Q: What does r2SCAN+rVV10 with HSE06 band edges give for cubic ScPtSb(100) with an orthorhombic AgCu2PS4(110) overlayer?
A: The valence band lineup (AgCu2PS4 measured from ScPtSb) is -1.66 eV and the conduction band lineup (AgCu2PS4 measured from ScPtSb) is 0.0574 eV.

Q: What does r2SCAN+rVV10 with HSE06 band edges give for hexagonal YCuO2(11-20) with a trigonal SnS2(0001) overlayer?
A: The valence band lineup (SnS2 measured from YCuO2) is -0.933 eV and the conduction band lineup (SnS2 measured from YCuO2) is -2.58 eV.